First-principles data

Formula  Space group  Case  Functional  Result
Au2Sn2Te3  P21/c  on the lattice of Ag2Sn2Te3  GGA-PBEsol  average distance from each atom to its closest neighbor 2.763 Å; average distance from the Au site to its 7 nearest neighbors 3.140 Å
ordered In₀.₂Ga₀.₂Al₀.₆As  R3m  -  PET-MAD-S 1.6 (machine-learned potential)  lowest optical phonon frequency at Γ (imaginary shown as negative) 41.26 1/cm; isotropic average of the lattice thermal conductivity tensor at room temperature 24.13 W/m-K; κ_lat ⊥ c at room temperature 29.86 W/m-K; phonon thermal conductivity along the c-axis at room temperature 12.67 W/m-K; mean κ_lat of the monoisotopic crystal at room temperature 24.27 W/m-K
C15b Laves phase CaMgNi₄  -  -  r²SCAN  formation energy from the elements -0.14 eV/atom
MgP₂  Cmce  for T = 300 K  r²SCAN  phonon thermal conductivity in the a direction inside one 100 nm grain 2.9 W/m-K; lattice thermal conductivity κL of an individual 100 nm crystallite along the b axis 2.2 W/m-K; c-axis lattice thermal conductivity of a single 100 nm grain 2.6 W/m-K